r2SCAN+U gives Mn7CrO16 (P2/m) a V_zz at the Cr nucleus of 6.82 ×10²¹ V/m², a η of the EFG at Cr of 0.09, an absolute value of eQV_zz/h at the chromium nucleus of 24.7 MHz and a highest Cr NQR frequency of 12.4 MHz.

r2SCAN+U predicts that Cs2BaPu3O12 (P-1) has a V_zz at the Cs nucleus of 6.57 ×10²¹ V/m², a η of the EFG at Cs of 0.99, an absolute value of eQV_zz/h at the cesium nucleus of 0.545 MHz, a highest Cs NQR frequency of 0.104 MHz, a V_zz at the Ba nucleus of 9.34 ×10²¹ V/m² and a η of the EFG at Ba of 0.64.

r2SCAN meta-GGA predicts that TiNbGe (I4/mmm) has a V_zz at the Ti nucleus of -4.33 ×10²¹ V/m², a η of the EFG at Ti of 0.00, an absolute value of eQV_zz/h at the titanium nucleus of 25.9 MHz, a highest Ti NQR frequency of 5.54 MHz, a V_zz at the Nb nucleus of -2.80 ×10²¹ V/m² and a η of the EFG at Nb of 0.66.

r2SCAN meta-GGA gives ordered ScMg0.5Zn0.5 (P4/mmm) a V_zz at the Sc nucleus of 0.23 ×10²¹ V/m², a η of the EFG at Sc of 0.00, an absolute value of eQV_zz/h at the scandium nucleus of 1.20 MHz, a highest Sc NQR frequency of 0.257 MHz, a V_zz at the Mg nucleus of -0.11 ×10²¹ V/m² and a η of the EFG at Mg of 0.00.